| Formula | Space group | Theory | Unit cell volume [Å³] | Number of formula units Z | Volume per atom [Å³] |
|---|---|---|---|---|---|
| NaNbO3 (sodium niobium oxide) | Amm2 | PBEsol | 123.5 | 2 | 12.35 |